Computed values

## GeSn4C (space group Cm)
DFT (PBEsol) results
cell volume V (12 atoms): 304.7 Å³

## PdW$_3$ (space group P4/nmm)
r2SCAN meta-GGA results
cell volume V (Z = 2): 124.7 Å³

## Pb$_6$S$_5$Se (space group C2/m)
DFT (PBE) results
unit-cell volume: 659.6 Å³
number of formula units Z: 2

## ordered MnAl$_{1.5}$Ga$_{1.5}$ (space group C222)
PET-OMat-S (machine-learned potential) results
unit cell volume: 229.6 Å³
number of atoms in the cell: 16